Computed values

- Ba<sub>2</sub>ZnNSb in P2<sub>1</sub>/m: PBEsol unit cell volume 277.5 Å³, number of atoms in the cell 10
- CaEu2Zn2Ga in I4mm: r²SCAN cell volume (24 atoms) 609.2 Å³
- strontium tin chloride (Sr<sub>2</sub>SnCl<sub>8</sub>) in C2/m: PBEsol unit-cell volume 606.9 Å³, number of formula units Z 2, volume per atom 27.59 Å³
- intermetallic MnAlPb in I4mm: BEEF-vdW (remark: doubtful: it relaxed to a cell whose proportions differ from the given one's by over 8%) cell volume V (Z = 2) 125.0 Å³
- HfTi2O6 in C2/m: r²SCAN+rVV10 unit cell volume 913.7 Å³, number of formula units Z 8
- silver cerium nitride (Ag<sub>2</sub>CeN<sub>2</sub>) in P-3m1: r²SCAN+D4 unit cell volume 74.69 Å³, number of atoms in the cell 5, volume per atom 14.94 Å³
- rubidium thallium arsenide (Rb<sub>2</sub>TlAs) in Amm2: PBEsol conventional cell volume 310.7 Å³, number of formula units Z 2, volume per atom 38.84 Å³
- TiO<sub>2</sub>-II: r²SCANh unit-cell volume (Z = 4) 121.4 Å³
- ordered In<sub>2</sub>Sn<sub>0.5</sub>Ge<sub>0.5</sub>S in I-4: LDA unit-cell volume (16 atoms) 449.3 Å³, volume per atom 28.08 Å³
- CSi<sub>3</sub> in P-6m2: r²SCAN cell volume V 118.6 Å³, number of atoms in the cell 8, volume per atom 14.82 Å³
- RhAsSe in P2<sub>1</sub>3: r²SCAN+rVV10 volume of the conventional unit cell 210.5 Å³, number of formula units Z 4
- In<sub>6</sub>NP<sub>4</sub>As in R3: SevenNet-l3i5+D3(BJ) (machine-learned potential) volume of the unit cell (hexagonal axes) 855.3 Å³, number of atoms in the cell 36
- wurtzite MgTe in P63mc: PBE unit cell volume 137.8 Å³, number of formula units Z 2, volume per atom 34.46 Å³
- intermetallic PuIn in P4/mmm: LDA unit cell volume (2 atoms) 45.41 Å³, volume per atom 22.71 Å³
- scandium zirconium antimonide (ScZr<sub>2</sub>Sb) in Cmcm: r²SCAN unit cell volume (16 atoms) 375.7 Å³, volume per atom 23.48 Å³
- SnGe6C in P3m1: PET-MAD-S 1.6 (machine-learned potential) unit-cell volume 168.6 Å³, number of atoms in the cell 8, volume per atom 21.07 Å³